First-principles data

CdZnGe2P4 (space group I-4)
functional: TASK
excess of the minimum direct energy gap over Eg (DFT, TASK functional): 0.20 eV

monoclinic ZnWO₄, W vacancy (VW)
functional: hybrid DFT (HSE06)
E(+1/+2) - E_VBM: 1.26 eV
E_CBM - E(+1/+2): 3.12 eV
E(-2/-1) - E_VBM: 2.34 eV
E_CBM - E(-2/-1): 2.05 eV
E(-3/-2) - E_VBM: 3.43 eV
E_CBM - E(-3/-2): 0.95 eV